Simulation summary

Formula  Space group  Theory  Remark  Result
BeInVF₆  P1  HSE06  -  maximum absolute local magnetic moment on V (atomic-sphere integration) 1.49 Bohr magnetons
Sr₃CuMnO₆  C2/c  HSE06  -  maximum absolute local magnetic moment on Mn (atomic-sphere integration) 2.65 Bohr magnetons; maximum absolute local magnetic moment on Cu (atomic-sphere integration) 0.70 Bohr magnetons; maximum absolute local magnetic moment on O (atomic-sphere integration) 0.10 Bohr magnetons
Na₃LiZnFeO₆  C2  HSE06  -  maximum absolute local magnetic moment on Fe (atomic-sphere integration) 2.73 Bohr magnetons; maximum absolute local magnetic moment on O (atomic-sphere integration) 0.28 Bohr magnetons; maximum absolute local magnetic moment on Zn (atomic-sphere integration) 0.14 Bohr magnetons
Ba₅Sb₂AsO  Cmc2₁  HSE06  -  maximum absolute local magnetic moment on As (atomic-sphere integration) 0.26 Bohr magnetons; maximum absolute local magnetic moment on Sb (atomic-sphere integration) 0.16 Bohr magnetons
iron metagermanate clinopyroxene  -  HSE06  -  maximum absolute local magnetic moment on Fe (atomic-sphere integration) 3.50 Bohr magnetons
V₂O₃F  C2  HSE06  -  maximum absolute local magnetic moment on V (atomic-sphere integration) 1.50 Bohr magnetons
LiCaMnCl₅  C2/c  HSE06  -  maximum absolute local magnetic moment on Mn (atomic-sphere integration) 4.35 Bohr magnetons
NaCd2CrF8  Cmmm  HSE06  -  maximum absolute local magnetic moment on Cr (atomic-sphere integration) 2.44 Bohr magnetons
Mg₂FeNb₂O₈  C2/c  HSE06  -  maximum absolute local magnetic moment on Fe (atomic-sphere integration) 3.44 Bohr magnetons
LiSrPdF6  C2  HSE06  -  maximum absolute local magnetic moment on Pd (atomic-sphere integration) 0.62 Bohr magnetons
SrF₃  Cmcm  HSE06  -  maximum absolute local magnetic moment on F (atomic-sphere integration) 0.47 Bohr magnetons
PdPaBr6  C2/m  HSE06  -  maximum absolute local magnetic moment on Pd (atomic-sphere integration) 0.66 Bohr magnetons
ZnCo₄O₈  C2/m  HSE06  -  maximum absolute local magnetic moment on Co (atomic-sphere integration) 1.00 Bohr magnetons
(O2)BiF6  P-1  HSE06  -  maximum absolute local magnetic moment on O (atomic-sphere integration) 0.28 Bohr magnetons
VCl3  P-1  HSE06  -  maximum absolute local magnetic moment on V (atomic-sphere integration) 1.74 Bohr magnetons
KFePO4  P21/c  HSE06  -  maximum absolute local magnetic moment on Fe (atomic-sphere integration) 3.39 Bohr magnetons
Na₄Sc₃CrO₈  R3̄m  HSE06  -  maximum absolute local magnetic moment on Cr (atomic-sphere integration) 2.53 Bohr magnetons
C₁₀H₁₁Br₂CuNO₅S  P1̄  HSE06  -  maximum absolute local magnetic moment on Cu (atomic-sphere integration) 0.74 Bohr magnetons
RbBiMnI6  P312  HSE06  -  maximum absolute local magnetic moment on Mn (atomic-sphere integration) 4.63 Bohr magnetons
MgFe₃Cr₂V(PO₄)₆  P1  HSE06  -  maximum absolute local magnetic moment on Fe (atomic-sphere integration) 4.03 Bohr magnetons; maximum absolute local magnetic moment on Cr (atomic-sphere integration) 3.20 Bohr magnetons; maximum absolute local magnetic moment on V (atomic-sphere integration) 1.50 Bohr magnetons; maximum absolute local magnetic moment on O (atomic-sphere integration) 0.12 Bohr magnetons
Ni₇(TeO₃)₆Cl₂  R3̄  HSE06  -  maximum absolute local magnetic moment on Ni (atomic-sphere integration) 1.72 Bohr magnetons
K₂NbCl₄F₂  C2/m  HSE06  -  maximum absolute local magnetic moment on Nb (atomic-sphere integration) 0.42 Bohr magnetons
Ca₂HoUO₆  R3  HSE06  4f moments left out  maximum absolute local magnetic moment on U (atomic-sphere integration) 0.88 Bohr magnetons
LaNiO2(O2)  P-1  HSE06  -  maximum absolute local magnetic moment on Ni (atomic-sphere integration) 0.88 Bohr magnetons
CuPtCl₆  C2/m  HSE06  -  maximum absolute local magnetic moment on Cu (atomic-sphere integration) 0.66 Bohr magnetons
CsFeBP₂O₈(OH)  P2₁/c  HSE06  -  maximum absolute local magnetic moment on Fe (atomic-sphere integration) 4.07 Bohr magnetons
Pb₂V₃O₉  P1  HSE06  -  maximum absolute local magnetic moment on V (atomic-sphere integration) 0.72 Bohr magnetons
C₁₈H₁₀Ca₂CuO₁₄  P1̄  HSE06  -  maximum absolute local magnetic moment on Cu (atomic-sphere integration) 0.75 Bohr magnetons
RbCeCuCl₆  P1̄  HSE06  -  maximum absolute local magnetic moment on Ce (atomic-sphere integration) 0.97 Bohr magnetons; maximum absolute local magnetic moment on Cu (atomic-sphere integration) 0.69 Bohr magnetons
Ti₂BrCl₃  Pmn2₁  HSE06  -  maximum absolute local magnetic moment on Ti (atomic-sphere integration) 1.54 Bohr magnetons
Na₃Mn₂SbO₆  C2/m  HSE06  -  maximum absolute local magnetic moment on Mn (atomic-sphere integration) 4.27 Bohr magnetons
KLiUBr₆  P3̄1c  HSE06  -  maximum absolute local magnetic moment on U (atomic-sphere integration) 1.94 Bohr magnetons